Computed values

Ag2CuCl6 (P21/c) was studied in r2SCAN+U+rVV10, where its mean atomic volume equals 22.5 A^3/atom.